Computed values

Within DFT-r2SCAN, orthorhombic YAgHfS4 (Imma) is found to have a conduction-band effective mass of 0.43 m₀. Within HSE06+SOC, hole carriers in tetragonal NiRhAs (P4/nmm) is found to have a thermopower S with 1e+18 carriers/cm³ at 300 K of -5 μV/K, a thermopower S with 1e+19 carriers/cm³ at 300 K of -5 μV/K, a thermopower S with 1e+20 carriers/cm³ at 300 K of -5 μV/K and a thermopower S with 1e+21 carriers/cm³ at 300 K of -7 μV/K. tetragonal HfNbO4 (I-4m2) was studied in DFT-r2SCAN (remark: doubtful), where its Drude ħω_p (c-axis component) equals 0.572 eV and its ρ × λ parallel to the c axis equals 94.81 10⁻¹⁶ Ω m². trigonal Rb2Y2Al2OS6 (P-31m) was studied in DFT-HSE06, where its computed band gap equals 3.4 eV.